Task: estimate the r²SCAN result for NbTiY$_{2}$Ge$_{2}$ in P$\bar{4}$m2.
Answer: V$_{zz}$ at the Y nucleus -2.81 ×10²¹ V/m², Y-site field-gradient asymmetry parameter 0.07, V$_{zz}$ at the Ti nucleus 1.67 ×10²¹ V/m², Ti-site field-gradient asymmetry parameter 0.00, absolute value of eQV_zz/h at the titanium nucleus 9.97 MHz and highest pure quadrupole resonance frequency of titanium 2.14 MHz

Task: estimate the r²SCAN result for Ga$_{2}$LiSbO$_{6}$ in C2/c.
Answer: V$_{zz}$ at the Li nucleus 0.033 ×10²¹ V/m², Li-site field-gradient asymmetry parameter 0.46, absolute value of eQV_zz/h at the lithium nucleus 0.032 MHz, highest pure quadrupole resonance frequency of lithium 0.016 MHz, V$_{zz}$ at the Ga nucleus -6.71 ×10²¹ V/m² and Ga-site field-gradient asymmetry parameter 0.85

Q: What does r2SCAN+rVV10 give for Ce$_{3}$NaRb$_{3}$S$_{8}$ in R$\bar{3}$m?
A: The V$_{zz}$ at the Rb nucleus is -5.04 ×10²¹ V/m², the Rb-site field-gradient asymmetry parameter is 0.75, the absolute value of eQV_zz/h at the rubidium nucleus is 16.3 MHz, the highest pure quadrupole resonance frequency of rubidium is 8.87 MHz, the V$_{zz}$ at the Na nucleus is 0.45 ×10²¹ V/m² and the Na-site field-gradient asymmetry parameter is 0.00.

Q: What does r2SCAN+rVV10 give for C$_{10}$H$_{10}$MnN$_{8}$O$_{6}$ in P$\bar{1}$?
A: The V$_{zz}$ at the Mn nucleus is 4.03 ×10²¹ V/m², the Mn-site field-gradient asymmetry parameter is 0.13, the absolute value of eQV_zz/h at the manganese nucleus is 32.1 MHz and the highest pure quadrupole resonance frequency of manganese is 9.61 MHz.

Q: What does r²SCAN give for Ni3Al2 in P63/mmc?
A: The V$_{zz}$ at the Ni nucleus is -3.14 ×10²¹ V/m², the Ni-site field-gradient asymmetry parameter is 0.07, the absolute value of eQV_zz/h at the nickel nucleus is 12.3 MHz and the highest pure quadrupole resonance frequency of nickel is 6.15 MHz.

Task: estimate the r²SCAN result for TlZr2TaO8 in Cmmm.
Answer: V$_{zz}$ at the Tl nucleus -23.3 ×10²¹ V/m², Tl-site field-gradient asymmetry parameter 1, V$_{zz}$ at the Zr nucleus 9.12 ×10²¹ V/m², Zr-site field-gradient asymmetry parameter 0.07, absolute value of eQV_zz/h at the zirconium nucleus 38.8 MHz and highest pure quadrupole resonance frequency of zirconium 11.6 MHz

Task: estimate the r²SCAN result for SnCuTi$_{4}$N$_{2}$ in P$\bar{6}$m2.
Answer: V$_{zz}$ at the Cu nucleus -6.24 ×10²¹ V/m², Cu-site field-gradient asymmetry parameter 0.00, absolute value of eQV_zz/h at the copper nucleus 33.2 MHz, highest pure quadrupole resonance frequency of copper 16.6 MHz, V$_{zz}$ at the Sn nucleus -27.3 ×10²¹ V/m² and Sn-site field-gradient asymmetry parameter 0.00

Q: What does r2SCAN+rVV10 give for C$_{8}$H$_{15}$N$_{3}$O$_{2}$S in P$\bar{1}$?
A: The V$_{zz}$ at the S nucleus is 22.1 ×10²¹ V/m², the S-site field-gradient asymmetry parameter is 0.80, the absolute value of eQV_zz/h at the sulfur nucleus is 37.1 MHz and the highest pure quadrupole resonance frequency of sulfur is 20.4 MHz.

Task: estimate the r²SCAN result for ZnAgCa in Ima2.
Answer: V$_{zz}$ at the Ca nucleus 0.58 ×10²¹ V/m², Ca-site field-gradient asymmetry parameter 0.62, absolute value of eQV_zz/h at the calcium nucleus 0.577 MHz, highest pure quadrupole resonance frequency of calcium 0.119 MHz, V$_{zz}$ at the Ag nucleus 5.15 ×10²¹ V/m² and Ag-site field-gradient asymmetry parameter 0.63

Task: estimate the r2SCAN+rVV10 result for Hg$_{2}$Rb$_{3}$Br$_{5}$Cl$_{2}$ in I4/mmm.
Answer: V$_{zz}$ at the Cl nucleus 11.8 ×10²¹ V/m², Cl-site field-gradient asymmetry parameter 0.00, absolute value of eQV_zz/h at the chlorine nucleus 23.2 MHz and highest pure quadrupole resonance frequency of chlorine 11.6 MHz

Task: estimate the r²SCAN result for Ba2CaSn6 in P-3m1.
Answer: V$_{zz}$ at the Ba nucleus -3.54 ×10²¹ V/m², Ba-site field-gradient asymmetry parameter 0.00, absolute value of eQV_zz/h at the barium nucleus 20.2 MHz, highest pure quadrupole resonance frequency of barium 10.1 MHz, V$_{zz}$ at the Ca nucleus -1.56 ×10²¹ V/m² and Ca-site field-gradient asymmetry parameter 0.00

Task: estimate the r²SCAN result for vanthoffite Na$_{6}$MgS$_{4}$O$_{16}$.
Answer: V$_{zz}$ at the Mg nucleus 0.87 ×10²¹ V/m², Mg-site field-gradient asymmetry parameter 0.69, absolute value of eQV_zz/h at the magnesium nucleus 4.18 MHz and highest pure quadrupole resonance frequency of magnesium 1.16 MHz

Task: estimate the r²SCAN result for FrAsP$_{2}$O$_{8}$ in P$\bar{3}$.
Answer: V$_{zz}$ at the Fr nucleus 2.97 ×10²¹ V/m², Fr-site field-gradient asymmetry parameter 0.00, V$_{zz}$ at the As nucleus 0.63 ×10²¹ V/m², As-site field-gradient asymmetry parameter 0.00, absolute value of eQV_zz/h at the arsenic nucleus 4.75 MHz and highest pure quadrupole resonance frequency of arsenic 2.37 MHz

Q: What does r²SCAN give for CdInO(AsO4) in C2/c?
A: The V$_{zz}$ at the As nucleus is 2.38 ×10²¹ V/m², the As-site field-gradient asymmetry parameter is 0.92, the absolute value of eQV_zz/h at the arsenic nucleus is 17.9 MHz and the highest pure quadrupole resonance frequency of arsenic is 10.1 MHz.

Task: estimate the r2SCAN+rVV10 result for C11H16ClNO3 in P-1.
Answer: V$_{zz}$ at the N nucleus 2.54 ×10²¹ V/m², N-site field-gradient asymmetry parameter 0.16, absolute value of eQV_zz/h at the nitrogen nucleus 1.26 MHz, highest pure quadrupole resonance frequency of nitrogen 0.994 MHz, V$_{zz}$ at the Cl nucleus -2.36 ×10²¹ V/m² and Cl-site field-gradient asymmetry parameter 0.93

Q: What does r²SCAN give for IrNiS$_{4}$ in P2$_{1}$/c?
A: The V$_{zz}$ at the Ni nucleus is 2.63 ×10²¹ V/m², the Ni-site field-gradient asymmetry parameter is 0.80, the absolute value of eQV_zz/h at the nickel nucleus is 10.3 MHz and the highest pure quadrupole resonance frequency of nickel is 5.68 MHz.